First-principles data

ZnHg3S4 (P-43m) / DFT-PBEsol / conventional cell volume: 190.3 Å³ / number of formula units Z: 1
Mg2AgGa3 (Pmm2) / DFT-r2SCAN / cell volume: 108.5 Å³ / number of formula units Z: 1 / volume per atom: 18.09 Å³
tetragonal RbNbO3 (rubidium niobate) (I4/mmm, #139) / DFT-r2SCAN / unit cell volume (Z = 8): 1367 Å³
spinel cobalt chromite / DFT-PBEsol / unit-cell volume: 557.9 Å³ / number of formula units Z: 8 / volume per atom: 9.963 Å³
sinoite (disilicon dinitride oxide) / rev-vdW-DF2 / volume of the unit cell (Z = 4): 239.6 Å³
K2NiF4-type La2NiO4 / DFT-PBEsol / conventional cell volume (14 atoms): 181.7 Å³ / volume per atom: 12.98 Å³
rhombohedral Ac1 Ga1 O3 (R-3c, #167) / r²SCANh / cell volume (hexagonal axes): 366.6 Å³ / number of formula units Z: 6
hexagonal Li2 Mo1 O4 Zr1 (P-6m2, #187) / DFT-PBEsol / conventional cell volume (8 atoms): 78.47 Å³
tetragonal Hg2 S1 Se1 (P-4m2, #115) / DFT-r2SCAN / volume of the conventional unit cell: 111.6 Å³ / number of formula units Z: 1 / volume per atom: 27.89 Å³
orthorhombic In1 Nb1 Ti2 (Cmmm, #65) / DFT-r2SCAN / unit-cell volume: 146.5 Å³ / number of atoms in the cell: 8
L12 TiIr3 (Pm-3m) / DFT (LDA) / unit cell volume: 55.23 Å³ / number of atoms in the cell: 4 / volume per atom: 13.81 Å³
monoclinic Al4 Ge3 Se4 Si1 (Pm, #6) / r²SCAN+rVV10 / conventional cell volume: 288.0 Å³ / number of formula units Z: 1
monoclinic C3 Co1 S6 Ta6 (C2/m, #12) / DFT-r2SCAN / cell volume V: 479.7 Å³ / number of formula units Z: 2
TaOsP (Pnma) / DFT-PBEsol / unit cell volume: 168.3 Å³ / number of atoms in the cell: 12 / volume per atom: 14.02 Å³
Y3BiO6 (R-3) / DFT-r2SCAN / conventional cell volume (hexagonal axes, 60 atoms): 933.8 Å³ / volume per atom: 15.56 Å³
tetragonal ordered Sn0.1Si0.9 (I-4m2, #119) / PW91 / cell volume (20 atoms): 441.9 Å³ / volume per atom: 22.09 Å³
tetragonal Mo1 Ru1 Ti2 (P4/mmm, #123) / DFT-PBEsol / volume of the conventional unit cell: 58.81 Å³ / number of formula units Z: 1
orthorhombic Ag2 Ca3 La3 Mg4 (Imm2, #44) / HISS / unit cell volume: 725.0 Å³ / number of formula units Z: 2
hexagonal Ge1 Mg1 Pd3 Sr1 (P-6m2, #187) / DFT-r2SCAN / conventional cell volume (Z = 1): 114.4 Å³
rhombohedral Bi2Te3 (bismuth telluride) (R-3c, #167) / DFT-PBEsol / unit cell volume (hexagonal axes): 1118 Å³ / number of formula units Z: 6 / volume per atom: 37.27 Å³
monoclinic Mo1 Nb1 S4 (C2/m, #12) / PBE+D3(BJ) / conventional cell volume (Z = 4): 430.1 Å³ / volume per atom: 17.92 Å³
NiAs-type CuSn (P63/mmc) / DFT-PBEsol / unit cell volume (Z = 2): 73.08 Å³ / volume per atom: 18.27 Å³
tetragonal lead titanate (P4mm, #99) / MACE-MPA-0+D3(BJ) (machine-learned potential) / volume of the conventional unit cell (5 atoms): 64.81 Å³ / volume per atom: 12.96 Å³
tetragonal Ba1 Br4 Cs2 I2 Mg1 (I4/mmm, #139) / DFT-PBEsol / cell volume V: 813.5 Å³ / number of formula units Z: 2
monoclinic Au1 Ge2 Pd8 (C2/m, #12) / DFT-r2SCAN / unit-cell volume: 337.5 Å³ / number of atoms in the cell: 22
MgGa2Se4 (Fd-3m) / MACE-MPA-0 (machine-learned potential) / unit-cell volume: 1304 Å³ / number of formula units Z: 8
orthorhombic Co1 Ir4 Rh1 (Cmc2_1, #36) / DFT-r2SCAN / volume of the unit cell (Z = 4): 329.3 Å³
rhombohedral Ta3 W5 (R32, #155) / PET-OMAD-S (machine-learned potential) / volume of the unit cell (hexagonal axes, 24 atoms): 399.2 Å³ / volume per atom: 16.64 Å³
Sr4V2O4(Se2O5)(SeO3)4 (Fdd2) / rVV10 / unit cell volume (264 atoms): 3973 Å³
orthorhombic Hf1 Nb1 (Imma, #74) / DFT-r2SCAN / cell volume (Z = 4): 160.6 Å³
monoclinic Mn4 Pt1 (C2/m, #12) / DFT-r2SCAN / volume of the conventional unit cell: 146.2 Å³ / number of atoms in the cell: 10
hexagonal Al6 Ru1 Si2 (P-62m, #189) / PET-OMat-S (machine-learned potential) / unit-cell volume (Z = 1): 143.9 Å³